compound & space group & theory & result \\
\hline
YAlO3 & Cm & MACE-MPA-0 (machine-learned potential) & cell volume 258.3 Å³; number of formula units Z 4 \\
CuAgP2Se2 & Pmc21 & DFT-r2SCAN & conventional cell volume (Z = 2) 252.5 Å³ \\
HfRhPb & Pnma, #62 & DFT-HSE06 & conventional cell volume (Z = 4) 240.6 Å³; volume per atom 20.05 Å³ \\
Sc4ZrS & C2/c, #15 & MACE-MPA-0 (machine-learned potential) & cell volume V (Z = 4) 553.4 Å³; volume per atom 23.06 Å³ \\